With r²SCAN, we obtain for Zr2IrGe2 (No. 12) an E_above_hull of 45 meV per atom, an energy of cohesion of 6.14 eV atom⁻¹, a N(E_F) of 0.51 per eV per atom, a bare Sommerfeld coefficient of 5.95 mJ/(mol K²), a density of 9.57 g/cm3 and a formation enthalpy with spin-orbit coupling of -0.884 eV atom⁻¹. With r²SCAN, we obtain for Sc4RuRh3 (No. 139) an E_above_hull of 0.0 meV per atom, an energy of cohesion of 5.82 eV atom⁻¹, a N(E_F) of 0.30 per eV per atom, a bare Sommerfeld coefficient of 5.60 mJ/(mol K²) and a density of 7.45 g/cm3. With r²SCAN, we obtain for VSn2 (No. 70) an E_above_hull of 38 meV per atom, an energy of cohesion of 3.78 eV atom⁻¹, a N(E_F) of 0.47 per eV per atom, a bare Sommerfeld coefficient of 3.33 mJ/(mol K²), a density of 7.71 g/cm3 and a formation enthalpy with spin-orbit coupling of -0.045 eV atom⁻¹. With PBEsol+DMFT, we obtain for ZrNbAl (No. 139) an electronic specific heat coefficient C_el/T of 7.122 mJ/(mol K²). Calculations on Pd8As2P (No. 12) with r²SCAN yield an E_above_hull of 28 meV per atom, an energy of cohesion of 4.21 eV atom⁻¹, a N(E_F) of 0.28 per eV per atom, a bare Sommerfeld coefficient of 7.2 mJ/(mol K²) and a density of 10.31 g/cm3. Measurements on ZnCl2 (phase not stated) find a standard entropy of 108.37 J/(mol K) (298 K). Calculations on HgI2-type zinc chloride (ZnCl2) with r2SCAN+rVV10 yield a 50 K vibrational entropy of 16.5 J/(mol K), a 100 K vibrational entropy of 41.1 J/(mol K), a 200 K vibrational entropy of 79.8 J/(mol K), a 298 K vibrational entropy of 106.5 J/(mol K), a 600 K vibrational entropy of 156.6 J/(mol K) and a 1000 K vibrational entropy of 194.4 J/(mol K). Calculations on ZrCoGa (No. 189) with r2SCAN, harmonic, at constant volume yield a r2SCAN harmonic phonon heat capacity at 298 K of 70.2 J/(mol K). Calculations on TiNbGaC (No. 186) with PBEsol+DMFT yield an electronic specific heat coefficient C_el/T of 2.932 mJ/(mol K²). Calculations on BiSn4PTe4 (No. 12) (temperature: 300) with PET-OMat, anharmonic (SCPH), at 300 K, on a structure that the potential relaxed and DFT didn't yield a mean atomic volume at room temperature by SCPH with a machine-learned force field (MLFF) of 31.65 Å³ per atom and a vibrational entropy at 300 K by SCPH in a learned potential of 502 J/(mol K). Calculations on NbAu (No. 67) with PBEsol+DMFT yield an electronic specific heat coefficient C_el/T of 3.460 mJ/(mol K²). With r2SCAN+rVV10, we obtain for melt-quenched amorphous Hf0.8Zr0.11Mg0.09O1.057N0.569 (remark: a learned potential made the glass) a S_vib at room temperature of 2.45 k_B per atom and an energy of zero-point motion of 67.6 meV per atom. With r²SCAN, we obtain for MoRu7 (P-6m2) a Cv (T = 50 K) of 29.6 J/(mol K), a Cv (T = 100 K) of 109.6 J/(mol K), a Cv (T = 200 K) of 169.6 J/(mol K), a Cv (T = 298 K) of 184.8 J/(mol K), a Cv (T = 600 K) of 196.0 J/(mol K) and a Cv (T = 1000 K) of 198.4 J/(mol K). With PBEsol+DMFT, we obtain for Gd3CoSn (No. 221) an electronic specific heat coefficient C_el/T of 9.670 mJ/(mol K²). With r²SCAN, we obtain for Sc11Mg9Co4 (No. 65) an E_above_hull of 61 meV per atom, an energy of cohesion of 3.38 eV atom⁻¹, a N(E_F) of 0.68 per eV per atom, a bare Sommerfeld coefficient of 38.6 mJ/(mol K²) and a density of 3.16 g/cm3. With PBEsol+DMFT, we obtain for Ti2InN (No. 194) (under uniaxial strain of -2.4% in the [1-100] direction) an electronic specific heat coefficient C_el/T of 6.276 mJ/(mol K²). With r²SCAN, we obtain for NbRh6Zn5 (No. 65) an E_above_hull of 0.0 meV per atom, an energy of cohesion of 4.42 eV atom⁻¹, a N(E_F) of 0.37 per eV per atom, a bare Sommerfeld coefficient of 10.4 mJ/(mol K²) and a density of 10.47 g/cm3. In the lab, Bi2Se3 (R-3m) shows a heat capacity of 124.3 J/(mol K) (298 K). With r2SCAN+rVV10, we obtain for bismuth selenide (Bi2Se3) (No. 11) a Cv (T = 50 K) of 67.5 J/(mol K), a Cv (T = 100 K) of 103.0 J/(mol K), a Cv (T = 200 K) of 118.5 J/(mol K), a Cv (T = 298 K) of 122.0 J/(mol K), a Cv (T = 600 K) of 124.0 J/(mol K) and a Cv (T = 1000 K) of 124.5 J/(mol K). Calculations on NbIr2Pt (P4/mmm) with r²SCAN yield an E_above_hull of 69 meV per atom, an energy of cohesion of 7.22 eV atom⁻¹, a N(E_F) of 0.58 per eV per atom, a bare Sommerfeld coefficient of 5.44 mJ/(mol K²), a density of 18.53 g/cm3 and a formation enthalpy with spin-orbit coupling of -0.620 eV atom⁻¹. With r²SCAN, we obtain for HfZrAu2Ge4 (No. 99) an E_above_hull of 90 meV per atom, an energy of cohesion of 4.67 eV atom⁻¹, a N(E_F) of 0.38 per eV per atom, a bare Sommerfeld coefficient of 7.20 mJ/(mol K²), a density of 11.01 g/cm3 and a formation enthalpy with spin-orbit coupling of -0.379 eV atom⁻¹. With r²SCAN, we obtain for YScNi2Ga2 (No. 164) an E_above_hull of 8 meV per atom, an energy of cohesion of 4.52 eV atom⁻¹, a N(E_F) of 0.64 per eV per atom, a bare Sommerfeld coefficient of 9.12 mJ/(mol K²) and a density of 6.35 g/cm3. Calculations on ScHf2Fe9 (No. 166) (-4.5% axial strain along [0001] at fixed cross-section) with PBEsol+DMFT yield an electronic specific heat coefficient C_el/T of 133.3 mJ/(mol K²). With r²SCAN, we obtain for Er5Au2Bi (No. 140) (remark: 4f levels left out) an E_above_hull of 12 meV per atom, a N(E_F) of 0.78 per eV per atom, a bare Sommerfeld coefficient of 14.80 mJ/(mol K²), a density of 11.5 g/cm3 and a formation enthalpy with spin-orbit coupling of -0.814 eV atom⁻¹. Calculations on Co2MnSe4 (No. 12) with r²SCAN yield a Cv (T = 50 K) of 44.1 J/(mol K), a Cv (T = 100 K) of 107.8 J/(mol K), a Cv (T = 200 K) of 152.6 J/(mol K), a Cv (T = 298 K) of 163.8 J/(mol K), a Cv (T = 600 K) of 172.2 J/(mol K) and a Cv (T = 1000 K) of 173.6 J/(mol K). With r²SCAN, we obtain for TiRh6Ge (No. 123) an E_above_hull of 42 meV per atom, an energy of cohesion of 5.63 eV atom⁻¹, a N(E_F) of 0.55 per eV per atom, a bare Sommerfeld coefficient of 10.32 mJ/(mol K²) and a density of 11.03 g/cm3. Calculations on CaMg2Ga2N4 (No. 8) with r²SCAN yield a Cv (T = 50 K) of 18.0 J/(mol K), a Cv (T = 100 K) of 63.0 J/(mol K), a Cv (T = 200 K) of 132.3 J/(mol K), a Cv (T = 298 K) of 169.2 J/(mol K), a Cv (T = 600 K) of 207.9 J/(mol K) and a Cv (T = 1000 K) of 217.8 J/(mol K). Calculations on Hf2InB (No. 194) with r²SCAN yield an E_above_hull of 60 meV per atom, an energy of cohesion of 5.84 eV atom⁻¹, a N(E_F) of 0.48 per eV per atom, a bare Sommerfeld coefficient of 4.56 mJ/(mol K²), a density of 10.55 g/cm3 and a formation enthalpy with spin-orbit coupling of -0.516 eV atom⁻¹. With r²SCAN, we obtain for AgRuO3 (Pmmm) an E_above_hull of 14 meV per atom, an energy of cohesion of 4.33 eV atom⁻¹, a N(E_F) of 0.46 per eV per atom, a bare Sommerfeld coefficient of 5.45 mJ/(mol K²) and a density of 7.12 g/cm3. Calculations on Sc5Ru6Sn (No. 65) with r²SCAN yield an E_above_hull of 8 meV per atom, an energy of cohesion of 5.65 eV atom⁻¹, a N(E_F) of 0.73 per eV per atom, a bare Sommerfeld coefficient of 20.8 mJ/(mol K²), a density of 8.08 g/cm3 and a formation enthalpy with spin-orbit coupling of -0.547 eV atom⁻¹. With r2SCAN+rVV10, we obtain for melt-quenched amorphous (ZnO)0.519(In2O3)0.244(Ga2O3)0.237 (remark: a learned potential made the glass) a S_vib at room temperature of 2.65 k_B per atom and an energy of zero-point motion of 62.8 meV per atom. Calculations on Cu8O7 (I-4m2) with r²SCAN yield an E_above_hull of 86 meV per atom, an energy of cohesion of 4.04 eV atom⁻¹, a N(E_F) of 0.14 per eV per atom, a bare Sommerfeld coefficient of 5.1 mJ/(mol K²) and a density of 6.16 g/cm3. With r2SCAN+rVV10, we obtain for amorphous Ge10Te77Se13 (remark: a learned potential made the glass) a S_vib at room temperature of 5.95 k_B per atom and an energy of zero-point motion of 18.7 meV per atom. Calculations on HfV5Nb2Co4 (I4/mmm) with PBEsol+DMFT yield an electronic specific heat coefficient C_el/T of 104.08 mJ/(mol K²).